Simulation summary

diffusion Monte Carlo on cohesion (with LDA's fixed nodes) predicts that downeyite (SeO₂) has a cohesive energy by diffusion Monte Carlo of 3.30 eV per atom.
diffusion Monte Carlo on cohesion (with LDA's fixed nodes) gives BeSeO₄ (space group I-4) a cohesive energy by diffusion Monte Carlo of 4.30 eV per atom.
diffusion Monte Carlo on cohesion (with LDA's fixed nodes) gives SiSeS (space group P2₁/c) a cohesive energy by diffusion Monte Carlo of 4.037 eV per atom.
diffusion Monte Carlo on cohesion (with LDA's fixed nodes) gives MgB₄ (space group Pnma) a cohesive energy by diffusion Monte Carlo of 5.27 eV per atom.
diffusion Monte Carlo on cohesion (with LDA's fixed nodes) predicts that Ca2Al2O5 (space group Ima2) has a cohesive energy by diffusion Monte Carlo of 6.06 eV per atom.
diffusion Monte Carlo on cohesion (with LDA's fixed nodes) gives rock-salt BaTe (space group Fm-3m) a cohesive energy by diffusion Monte Carlo of 4.32 eV per atom. Measurements on it find a cohesive energy of 707 kJ/mol (heats of formation).